We ran r²SCAN on Ta3W2Ru (P4/mmm) and found that its Im ε_inter at ħω = 0.5 eV is 60, its Im ε_inter at ħω = 0.75 eV is 47, its Im ε_inter at ħω = 1 eV is 50, its Im ε_inter at ħω = 1.25 eV is 35, its Im ε_inter at ħω = 1.5 eV is 30 and its Im ε_inter at ħω = 2 eV is 29.
We ran r²SCAN on LuThPd2 (Amm2) and found that its Im ε_inter at ħω = 0.5 eV is 79, its Im ε_inter at ħω = 0.75 eV is 53, its Im ε_inter at ħω = 1 eV is 33, its Im ε_inter at ħω = 1.25 eV is 21, its Im ε_inter at ħω = 1.5 eV is 17 and its Im ε_inter at ħω = 2 eV is 13.
When HfPd2 (I4/mmm) is calculated with r²SCAN, the Im ε_inter at ħω = 0.5 eV is 27, the Im ε_inter at ħω = 0.75 eV is 29, the Im ε_inter at ħω = 1 eV is 26, the Im ε_inter at ħω = 1.25 eV is 13, the Im ε_inter at ħω = 1.5 eV is 8.7 and the Im ε_inter at ħω = 2 eV is 8.8.
When CaSc2Cu3 (P4/mmm) is calculated with r²SCAN, the Im ε_inter at ħω = 0.5 eV is 73, the Im ε_inter at ħω = 0.75 eV is 42, the Im ε_inter at ħω = 1 eV is 15, the Im ε_inter at ħω = 1.25 eV is 8.3, the Im ε_inter at ħω = 1.5 eV is 7.9 and the Im ε_inter at ħω = 2 eV is 8.2.
We ran r²SCAN on Zr2Pt9Sb (P4/mmm) and found that its Im ε_inter at ħω = 0.5 eV is 16, its Im ε_inter at ħω = 0.75 eV is 20, its Im ε_inter at ħω = 1 eV is 28, its Im ε_inter at ħω = 1.25 eV is 35, its Im ε_inter at ħω = 1.5 eV is 26 and its Im ε_inter at ħω = 2 eV is 31.
When ScCuAl4 (Cmcm) is calculated with r²SCAN, the Im ε_inter at ħω = 3 eV is 20 and the Im ε_inter at ħω = 5 eV is 7.3.
We ran r2SCAN+rVV10 on C20H20F6O4PS12 (P-1) and found that its Im ε_inter at ħω = 3 eV is 1.9 and its Im ε_inter at ħω = 5 eV is 1.8.
We ran r²SCAN on Y4Mg3Ir2 (P2/m) and found that its Im ε_inter at ħω = 3 eV is 8.2 and its Im ε_inter at ħω = 5 eV is 5.4.
We ran r²SCAN on YFeAl5 (P4/mmm) and found that its Im ε_inter at ħω = 3 eV is 17 and its Im ε_inter at ħω = 5 eV is 10.
We ran r²SCAN on ZrSi2-type HfGe2 and found that its Im ε_inter at ħω = 0.5 eV is 49, its Im ε_inter at ħω = 0.75 eV is 39, its Im ε_inter at ħω = 1 eV is 34, its Im ε_inter at ħω = 1.25 eV is 32, its Im ε_inter at ħω = 1.5 eV is 30 and its Im ε_inter at ħω = 2 eV is 27.
We ran r2SCAN+rVV10 on Sr3ZnAl (Cmcm) and found that its Im ε_inter at ħω = 0.5 eV is 78, its Im ε_inter at ħω = 0.75 eV is 46, its Im ε_inter at ħω = 1 eV is 26, its Im ε_inter at ħω = 1.25 eV is 18, its Im ε_inter at ħω = 1.5 eV is 16 and its Im ε_inter at ħω = 2 eV is 9.0.
We ran r²SCAN on Ca3Mg7Sn4 (C2/m) and found that its Im ε_inter at ħω = 0.5 eV is 26, its Im ε_inter at ħω = 0.75 eV is 28, its Im ε_inter at ħω = 1 eV is 21, its Im ε_inter at ħω = 1.25 eV is 24, its Im ε_inter at ħω = 1.5 eV is 26 and its Im ε_inter at ħω = 2 eV is 25.